With Stillinger-Weber (force field), we obtain for trigonal zinc sulfide (ZnS) [#156] a volume of the unit cell of 316.0 Å³ and a number of atoms in the cell of 16.
With DFT-r2SCAN, we obtain for monoclinic intermetallic La₃Mg₃Ru₂ [#12] a volume of the unit cell of 413.4 Å³ and a number of atoms in the cell of 16.
Calculations on monoclinic AlGa₂BN₄ [#6] with PET-OMat-S (machine-learned potential) yield a volume of the unit cell (8 atoms) of 78.98 Å³ and a volume per atom of 9.873 Å³.
With PET-OMAD-S (machine-learned potential), we obtain for trigonal Ga₃InP₃As [#156] a volume of the unit cell of 176.5 Å³ and a number of formula units Z of 1.
Calculations on cubic molybdenum nitride (MoN) [#216] with DFT-r2SCAN yield a volume of the unit cell of 99.19 Å³ and a number of formula units Z of 4.
Calculations on skutterudite Ru₄YP₁₂ with DFT-PBEsol yield a volume of the unit cell (Z = 2) of 512.2 Å³ and a volume per atom of 15.06 Å³.
Calculations on tetragonal cesium sodium magnesium arsenide (CsNaMg₂As₂) [#99] with DFT-PBEsol yield a volume of the unit cell of 169.8 Å³ and a number of formula units Z of 1.
With DFT (LDA), we obtain for TiPt2S2Se4 [P3m1] a volume of the unit cell (Z = 1) of 172.1 Å³.
Calculations on orthorhombic lead germanide (Pb₃Ge₅) [#21] with DFT-r2SCAN yield a volume of the unit cell (Z = 2) of 384.6 Å³ and a volume per atom of 24.04 Å³.
Calculations on monoclinic palladium telluride (PdTe₅) [#10] with DFT-r2SCAN yield a volume of the unit cell (6 atoms) of 177.8 Å³.
With DFT-r2SCAN, we obtain for hexagonal titanium arsenide (TiAs) [#187] a volume of the unit cell of 35.16 Å³ and a number of atoms in the cell of 2.
With revPBE, we obtain for orthorhombic tantalum niobium nitride (TaNbN₂) [#25] a volume of the unit cell of 44.28 Å³, a number of formula units Z of 1 and a volume per atom of 11.07 Å³.
Calculations on orthorhombic indium zinc germanide (In₂ZnGe) [#63] with DFT-PBE (remark: doubtful) yield a volume of the unit cell of 370.6 Å³ and a number of atoms in the cell of 16.
Calculations on rhombohedral B₄AsSb₃ [#160] with MACE-MPA-0 (machine-learned potential) yield a volume of the unit cell (hexagonal axes, 24 atoms) of 419.6 Å³.
With B3LYP, we obtain for monoclinic titanium tin oxide (Ti₃SnO₈) [#12] a volume of the unit cell of 657.6 Å³, a number of formula units Z of 4 and a volume per atom of 13.70 Å³.
Calculations on hexagonal intermetallic Sc₂Mg₃Pb₃ [#193] with DFT-r2SCAN yield a volume of the unit cell of 401.3 Å³ and a number of atoms in the cell of 16.